compound & space group & case & functional & binding energy of an extra oxygen atom to the host lattice [eV] & lattice volume expansion due to a single oxygen interstitial [Å³] & change in the cell's net magnetic moment due to a single oxygen interstitial [Bohr magnetons] \\
\hline
Pt5Ge & C2/m & point defect O_i & r²SCAN & -0.77 & 11.7 & 0.00 \\